DFT results

Ag8LaTe6 [R-3] by PBEsol → volume of the conventional unit cell (hexagonal axes) 1131 Å³, number of formula units Z 3, volume per atom 25.13 Å³
AgH2N [P42/ncm] by PBE+D3(BJ) → volume of the conventional unit cell (Z = 4) 144.0 Å³
Ba2NiI [P21/m] by PET-OMat-S (machine-learned potential) → volume of the conventional unit cell (Z = 2) 318.5 Å³
C18F16 [P-1] by r²SCAN+rVV10 → volume of the conventional unit cell (34 atoms) 402.2 Å³, volume per atom 11.83 Å³
As2O3 (diarsenic trioxide) [Cc] by r²SCAN+rVV10 → volume of the conventional unit cell (20 atoms) 317.2 Å³
CuRbTe2 [P21/c] by r²SCAN+rVV10 → volume of the conventional unit cell (16 atoms) 514.1 Å³, volume per atom 32.13 Å³
Al15Si4 [I-43d] by r2SCAN → volume of the conventional unit cell 1187 Å³, number of atoms in the cell 76
N3WY [Pm] by PBEsol → volume of the conventional unit cell 74.69 Å³, number of atoms in the cell 5
Ag2GaLuS4 [I-4] by HSE12s → volume of the conventional unit cell (Z = 2) 385.1 Å³
cubic strontium zirconium oxide by PBE → volume of the conventional unit cell (Z = 1) 72.75 Å³
Mo2PtRu3W2 [Cmm2] by PBEsol → volume of the conventional unit cell 232.8 Å³, number of formula units Z 2
Bi2InPSe3 [P3m1] by r²SCAN+rVV10 → volume of the conventional unit cell (Z = 1) 196.4 Å³, volume per atom 28.06 Å³
C4Hf2Pb2SnZr4 [P-6m2] by PBEsol → volume of the conventional unit cell (13 atoms) 222.0 Å³
Br2Cl2K2Zn [I4/mmm] by r2SCAN → volume of the conventional unit cell 395.6 Å³, number of atoms in the cell 14, volume per atom 28.26 Å³
rock-salt rubidium fluoride [Fm-3m] by vdW-DF2 → volume of the conventional unit cell 188.3 Å³, number of formula units Z 4
LiBF4 (lithium fluoroborate) [I-4] by r²SCAN+rVV10 → volume of the conventional unit cell (12 atoms) 158.8 Å³
Au4Ag3Al [P4/mmm] by PET-OMat-S (machine-learned potential) → volume of the conventional unit cell (8 atoms) 140.1 Å³
BaGa6 [P4/mmm] by HSEsol → volume of the conventional unit cell 150.4 Å³, number of atoms in the cell 7, volume per atom 21.49 Å³
Al4NiSc2Si2 [I4/mmm] by SevenNet-0 (machine-learned potential) → volume of the conventional unit cell (18 atoms) 298.4 Å³, volume per atom 16.58 Å³
wurtzite ZnTe [P63mc] by r2SCAN → volume of the conventional unit cell (4 atoms) 114.4 Å³
P4SY5 [I4/m] by r2SCAN → volume of the conventional unit cell 451.2 Å³, number of atoms in the cell 20
OsRu3Se4Te4 [C2/m] by PET-MAD-S 1.6 (machine-learned potential) → volume of the conventional unit cell 505.9 Å³, number of atoms in the cell 24
Ta2NbMo2 [C2/m] by r2SCAN → volume of the conventional unit cell (Z = 4) 339.4 Å³, volume per atom 16.97 Å³
PtRuSi4Ti4 [C2/m] by r2SCAN → volume of the conventional unit cell (20 atoms) 296.2 Å³